DFT results

[r2SCAN meta-GGA] HfPt9Sn2 [P4/mmm]: states at the Fermi level = 0.27 per eV per atom
[r2SCAN meta-GGA] Fe4Pd5Au [P4/mmm]: volume = 14 Å³/atom